Crystal; Space group; Method; E_VBM − E_VBM(opposite spin) [eV]; Opposite-spin conduction band edge above the CBM [eV]
ScP2O7; P21; r2SCAN meta-GGA; 0.44; 5.49
MgFe2SbO6; P1, #1; r2SCAN+U; 1.08; 0.61
Fe6OF11; Cm, #8; r2SCAN+U; 0.03; 1.70
CeAcPa2O8; I-4m2; r2SCAN meta-GGA; 3.03; 0.01
Sr3PuO6; R-3, #148; r2SCAN+U; 0.96; 0.70
AmGeF7; P2_1, #4; r2SCAN meta-GGA; 3.46; 2.57
Sr5Ca3Mn7TiO24; Cm; r2SCAN+U; 0.05; 0.00
spinel cobalt ferrite; Fd-3m, #227; r2SCAN+U; 0.84; 2.23